First-principles data

monoclinic Cu2SrGeS4 (space group No. 5), at 300 K | DFT-r2SCAN | cubic anharmonic force as a percentage of the harmonic force at classical thermal displacements 21 | % of heat-carrying phonon scattering from 4ph processes 25 | Wigner coherence term as a percentage of total κ_L 17
orthorhombic BaB4Se7 (space group No. 31), at 300 K | DFT-r2SCAN | cubic anharmonic force as a percentage of the harmonic force at classical thermal displacements 15 | % of heat-carrying phonon scattering from 4ph processes 7 | Wigner coherence term as a percentage of total κ_L 5
wurtz-stannite CdCu2SiSe4, at 300 K | DFT-r2SCAN | cubic anharmonic force as a percentage of the harmonic force at classical thermal displacements 22 | % of heat-carrying phonon scattering from 4ph processes 14 | Wigner coherence term as a percentage of total κ_L 4
monoclinic Ni2Ge3O8 (space group No. 12), at 600 K | r2SCAN+U | cubic anharmonic force as a percentage of the harmonic force at classical thermal displacements 18 | % of heat-carrying phonon scattering from 4ph processes 6 | Wigner coherence term as a percentage of total κ_L 8
tetragonal Al2SbAs (space group No. 115), at 300 K | r2SCAN+rVV10 | cubic anharmonic force as a percentage of the harmonic force at classical thermal displacements 17 | % of heat-carrying phonon scattering from 4ph processes 17 | Wigner coherence term as a percentage of total κ_L 0.00
monoclinic LaCN2Br (space group No. 11), at 600 K | DFT-r2SCAN | cubic anharmonic force as a percentage of the harmonic force at classical thermal displacements 21 | % of heat-carrying phonon scattering from 4ph processes 15 | Wigner coherence term as a percentage of total κ_L 15
orthorhombic In2SrSe2S2 (space group No. 66), at 300 K | r2SCAN+rVV10 | cubic anharmonic force as a percentage of the harmonic force at classical thermal displacements 19 | % of heat-carrying phonon scattering from 4ph processes 9 | Wigner coherence term as a percentage of total κ_L 5
ZnVO3F (space group P21/m), at 300 K | DFT-r2SCAN | cubic anharmonic force as a percentage of the harmonic force at classical thermal displacements 15 | % of heat-carrying phonon scattering from 4ph processes 19 | Wigner coherence term as a percentage of total κ_L 32